formula & space group & case & theory & remark & result \\
\hline
Ca5Cu2In & Fmmm & Mg substituting for In, 1 in 4 & PBEsol & - & lattice parameter along the a axis 11.09 Å; lattice constant b 11.11 Å; c 14.50 Å; average distance from the dopant site to its 10 nearest neighbors 3.430 Å; relative change in volume per atom 0.930 % \\
Tl3YbS3 & P21/m & - & r²SCAN+rVV10 & - & S 3p PDOS per atom integrated over occupied states 4.6; DOS-weighted average of E − E$_{VBM}$ over occupied S 3p states -1.92 eV \\
In$_8$Ga$_7$Al$_{16}$RuO$_{48}$ & C2 & - & r2SCAN & the magnetic order is undecided & total magnetic moment per atom 0.01 Bohr magnetons per atom \\
MoSi$_2$ (110)/monolayer α-In$_2$Se$_3$ (tetrahedral In down) & - & - & r²SCAN+rVV10 & the sheet didn't stay whole & ideal work of separation (unrelaxed) 1.899 J/m^2; interfacial separation d$_{int}$ 2.39 Å; work function Φ of the contact 4.190 eV; vacuum-level shift ΔE$_{vac}$ upon sheet adsorption 1.056 eV \\
Y$_2$CrO$_6$ & I$\bar{4}$2m & - & r2SCAN & - & energy above hull (E$_{hull}$) 8 meV/atom; crystal binding energy relative to isolated atoms 6.20 eV per atom; density 4.45 g cm⁻³ \\
Sr$_2$FeAlO$_6$ & P4/mmm & - & r²SCANh & - & ΔH$_f$ -2.57 eV per atom \\
Li(NH3)I & Cmc21 & holes & r²SCAN+SOC & - & peak thermoelectric power factor per relaxation time at 300 K 8.3 ×10¹⁰ W/(m K² s); peak thermoelectric power factor per relaxation time at 600 K 18 ×10¹⁰ W/(m K² s); peak thermoelectric power factor per relaxation time at 900 K 23 ×10¹⁰ W/(m K² s) \\
La$_2$MgRh$_5$B$_2$ & P4/mbm & - & r2SCAN & - & main component V$_{zz}$ of the EFG tensor at La 30.2 ×10²¹ V/m²; η$_Q$(La) 0.24; absolute value of eQV_zz/h at the lanthanum nucleus 150 MHz; max. NQR freq. (La) 32.0 MHz; main component V$_{zz}$ of the EFG tensor at Mg 0.39 ×10²¹ V/m²; η$_Q$(Mg) 0.00 \\
K$_2$S (111) (Fm$\bar{3}$m)/MnS (100) (Fm$\bar{3}$m) & - & - & r²SCAN+rVV10 & - & work of interfacial separation 0.23 J/m^2; minimum atom–atom distance between film and substrate 3.41 Å; interface dipole potential step ΔV -0.63 eV \\
CsRb$_2$IrH$_6$ & Fm$\bar{3}$m & - & r2SCAN & - & calculated minimum direct energy gap 3.78 eV; calculated E$_g$ (with SOC) 3.40 eV \\
Cr$_3$Se$_2$S$_2$ & C2/m & - & r2SCAN & - & Cr 3d PDOS at E$_F$ (states/eV/Cr atom) 0.26; Se 4p PDOS at E$_F$ (states/eV/Se atom) 0.12; S 3p PDOS at E$_F$ (states/eV/S atom) 0.11 \\
calcium indate & Fd$\bar{3}$m & calcium vacancy defect, in the growth limit that most favours this defect & r²SCAN with HSE06 band edges & - & formation energy for E$_F$ in the middle of the band gap 3.99 eV \\
C4H7InO5 & Cmcm & - & r²SCAN+rVV10 & - & shortest H–O distance 0.96 Å; shortest H–C distance 1.09 Å; shortest C–O distance 1.26 Å; shortest In–O distance 2.10 Å \\
Sr$_2$In$_2$O$_2$Te$_3$ & C2/m & - & r2SCAN & - & avg. 1NN shell distance (In site) 2.077 Å \\
Tb$_3$Au$_3$Sb$_4$ & I$\bar{4}$3d & - & r2SCAN & - & effective e$_{33}$ along the optimum direction 1.00 C/m2; longitudinal d$_{max}$ 11.1 pC/N; largest shear piezoelectric strain coefficient 19.3 pC/N; magnitude of d$_h$ 0.0 pC/N; maximum longitudinal piezoelectric voltage coefficient 38.9 mV m/N; square of the maximum thickness-mode electromechanical coupling factor 2.5 % \\
Ag2AuSiS4 & I-42m & - & r2SCAN & - & Ag 4d PDOS per atom integrated over occupied states 9.8; DOS-weighted average of E − E$_F$ over occupied Ag 4d states -3.39 eV; Au 5d PDOS per atom integrated over occupied states 9.6; DOS-weighted average of E − E$_F$ over occupied Au 5d states -3.46 eV; Si 3p PDOS per atom integrated over occupied states 2.2; S 3p PDOS per atom integrated over occupied states 4.7 \\
In3Al2GaSb6 & P31m & -0.75% biaxial strain in the (0001) plane & SevenNet-0 (machine-learned potential) & - & energy difference ΔE with respect to the unstrained lattice 0.717 meV/atom; mean in-plane normal stress in the tension-positive convention -0.452 GPa \\
RbDyS$_2$ & R$\bar{3}$m & - & r²SCAN+rVV10 & - & shortest Dy–S distance 2.76 Å; shortest Rb–S distance 3.30 Å \\
AgMgNiF6 & C2/c & (011) surface, ending in F over 2 F & r²SCAN+U & - & outward relaxation of surface F atoms relative to the slab center -0.06 Å \\
NiRhIr$_2$ & Pmm2 & - & r2SCAN & - & 11 component of the elastic stiffness tensor in Voigt notation 582 GPa; 12 component of the elastic stiffness tensor in Voigt notation 212 GPa; 13 component of the elastic stiffness tensor in Voigt notation 139 GPa; 22 component of the elastic stiffness tensor in Voigt notation 468 GPa; 23 component of the elastic stiffness tensor in Voigt notation 221 GPa; 33 component of the elastic stiffness tensor in Voigt notation 534 GPa \\
Ba$_3$MoO$_6$ & R$\bar{3}$ & at 300 kelvin & r2SCAN & - & lattice thermal conductivity along the a axis within a single 100 nm grain 1.9 W m-1 K-1; phonon thermal conductivity in the b direction inside one 100 nm grain 1.9 W m-1 K-1; c-axis κ$_{ph}$ within one 100 nm crystallite 1.7 W m-1 K-1 \\
CdSbS2Cl & Pnma & - & r2SCAN & - & hole Fröhlich coupling constant 3.59; E$_{bind}$ of the hole polaron 102 meV; effective longitudinal optical phonon frequency 27 meV \\
Na2Pt(OH)6 & P-3 & holes & HSE06+SOC & The holes are so heavy that they may hop rather than move in bands, which the calculation assumes & absolute Seebeck coefficient S(T = 600 K) at doping level N = 1e+18 cm⁻³ 826 μV/K; absolute Seebeck coefficient S(T = 600 K) at doping level N = 1e+19 cm⁻³ 628 μV/K; absolute Seebeck coefficient S(T = 600 K) at doping level N = 1e+20 cm⁻³ 429 μV/K; absolute Seebeck coefficient S(T = 600 K) at doping level N = 1e+21 cm⁻³ 228 μV/K \\
MgCd3SSe3 & R3m & -1% biaxial strain in the (0001) plane & HSE06 & - & calculated E$_g$ (direct) 1.833 eV; energy difference ΔE with respect to the unstrained lattice 1.578 meV/atom; mean in-plane normal stress in the tension-positive convention -0.927 GPa \\